r²SCAN predicts that BaAu9Sb2 [R-3m] has an unscreened Drude plasma energy of 3.58 eV, a smallest principal value of unscreened ħω_p of 3.01 eV, a LSPR quality factor −ε′/ε″ (λ = 633 nm) of 0.39, a percentage of solar radiation absorbed by an opaque slab of 38 %, a VLT (10 nm film) of 25 % and a width of the energy range where the principal components of Re ε differ in sign of 0.00 eV.